When Zr3VSe8 (space group C2/m) is calculated with r2SCAN+rVV10, the energy above the convex hull is 67 meV atom⁻¹, the cohesion energy is 5.04 eV/atom, the electronic density of states at the Fermi level N(EF) is 0.20 per eV per atom, the unenhanced Sommerfeld coefficient γ is 5.8 mJ/(mol K²) and the density is 5.27 g/cm³.